AlCr2C MAX phase
functional: PBE0
unit cell volume (Z = 2): 91.92 Å³

CoCaSi2 (Cmcm)
functional: r2SCAN
unit cell volume: 265.6 Å³
number of formula units Z: 4
volume per atom: 16.60 Å³